compound  space group  method  result
intermetallic CuLi4  I4/m  GGA-PBEsol  cell volume 154.8 Å³; number of formula units Z 2
Ag3Sn  Pm-3m  BLYP  cell volume 83.89 Å³; number of atoms in the cell 4
sodium cadmium chloride Na2CdCl4  Pbam  r²SCAN+rVV10  cell volume (14 atoms) 321.9 Å³
LuTi2Al4  I4/mmm  HSE  cell volume (14 atoms) 251.0 Å³
Mg3WN4  Pmn21  r²SCAN+rVV10  cell volume 204.2 Å³; number of atoms in the cell 16
NaLiNb2Se6  R32  MACE-MPA-0 (machine-learned potential)  cell volume (hexagonal axes) 726.9 Å³; number of formula units Z 3
RuSSb2  P2_1/c  r²SCAN  cell volume (32 atoms) 732.2 Å³
titanium tungsten arsenide TiWAs2  Pmc2_1  PET-OMAD-S (machine-learned potential)  cell volume (Z = 2) 130.1 Å³
intermetallic TaW2Ti  Imm2  AM05  cell volume 129.1 Å³; number of atoms in the cell 8
zinc-blende AlAs  F-43m  r²SCAN  cell volume 183.1 Å³; number of formula units Z 4
AlB7N8  Imm2  DFT-LDA  cell volume 301.9 Å³; number of atoms in the cell 32
CsMg2Bi2  I4/mmm  r²SCAN  cell volume 348.3 Å³; number of formula units Z 2
antifluorite Na2Se  Fm-3m  DFT-LDA  cell volume (Z = 4) 295.3 Å³
LaMn2F8  I-42m  PBE+U  cell volume 307.1 Å³; number of formula units Z 2
Ir4Pt2NiRhAl4  I4mm  HSE  cell volume (24 atoms) 324.8 Å³; volume per atom 13.53 Å³
F6Mn3O2  Pc  r²SCAN+U  cell volume (Z = 2) 249.9 Å³; volume per atom 11.36 Å³
FrRb2NaRu2O8  P-3m1  r²SCAN  cell volume 264.7 Å³; number of atoms in the cell 14; volume per atom 18.91 Å³
L12 Fe3Ge  -  r²SCAN-L  cell volume 48.30 Å³; number of formula units Z 1
GeSi11  C2  GGA-PBE  cell volume 498.3 Å³; number of atoms in the cell 24
Ti3GeO8  P2/m  GGA-PBE  cell volume 125.3 Å³; number of formula units Z 1
chromium boride Cr4B  P-4m2  r²SCAN  cell volume 878.4 Å³; number of formula units Z 16; volume per atom 10.98 Å³
strontium nickel iridium germanide SrNiIrGe2  I-4m2  r²SCAN  cell volume 185.6 Å³; number of formula units Z 2
As2Ga4PSb  Cm  MACE-MPA-0 (machine-learned potential)  cell volume 389.3 Å³; number of atoms in the cell 16
NaSr2AsO  P4/mmm  WC  cell volume 112.2 Å³; number of atoms in the cell 5
Ga4P3Sb  Amm2  GGA-PBE  cell volume 370.8 Å³; number of formula units Z 2
Al4AsPSb2  I-4  BEEF-vdW  cell volume (16 atoms) 416.3 Å³
ScGa2AlN4  P-42m  revPBE  cell volume 99.56 Å³; number of formula units Z 1
scandium gallium nitride ScGaN2  C2/m  PET-OMat-S (machine-learned potential)  cell volume 172.1 Å³; number of atoms in the cell 16; volume per atom 10.76 Å³
La2IrSi  Amm2  r²SCAN  cell volume 202.3 Å³; number of atoms in the cell 8; volume per atom 25.29 Å³
tantalum niobium oxide TaNbO4  P2_1  r²SCAN  cell volume 140.3 Å³; number of formula units Z 2
Hg3NI3  Pm  DFT-LDA  cell volume (Z = 1) 202.3 Å³; volume per atom 28.90 Å³
FeB-type SiTi  Pnma  GGA-PBEsol  cell volume 116.0 Å³; number of atoms in the cell 8